DFT results

Q: What does r2SCAN+rVV10 give for BeKRbSiSe4 in No. 22?
A: The total spin moment per formula unit is 0.00 μB.

Task: estimate the r2SCAN+U result for V2O5 in No. 58.
Answer: total moment μ_tot 0.00 μB per formula unit

Q: What does LDA (VWN) give for Sn2MoS6 in No. 12?
A: The net magnetic moment is 0.00 μB per formula unit.

Q: What does r²SCAN give for Ni20Fe3B6 in No. 225?
A: The net magnetic moment per f.u. is 14.51 μB.

Task: estimate the r²SCAN result for leningradite V2Cu3PbO8Cl2.
Answer: net moment 0.00 μB/formula unit

Task: estimate the r²SCAN result for MoBa2O5 in No. 19.
Answer: net magnetic moment 0.00 μB per formula unit

Task: estimate the r2SCAN+rVV10 result for Al7Sb2Te8 in C2.
Answer: net moment 0.00 μB/formula unit

Task: estimate the r2SCAN+U result for Fe4CaRaO7 in No. 9.
Answer: total moment μ_tot 0.00 μB per formula unit

Task: estimate the r2SCAN+U+rVV10 result for CsTl2Mn3Cl9 in R-3m.
Answer: magnetic moment 0.00 μB/formula unit

Q: What does PBEsol give for BiFeO3 in No. 161 (remark: not the ground state)?
A: The magnetic moment is 3.18 μB per formula unit.

Q: What does r²SCAN give for WTlSe2Cl in No. 29?
A: The net moment is 0.00 μB/formula unit.

Q: What does r2SCAN+rVV10 give for MnYRbTe3 in No. 63?
A: The total spin moment per formula unit is 0.00 μB.